BaCuPS₄ (space group #82) / SevenNet-l3i5 (machine-learned potential) / volume of the conventional unit cell (14 atoms): 375.3 Å³
ordered Ge₀.₅Sn₀.₅Se₀.₅Te₀.₅ (space group #187) / r2SCAN+D3(BJ) / volume of the conventional unit cell: 275.8 Å³ / number of atoms in the cell: 8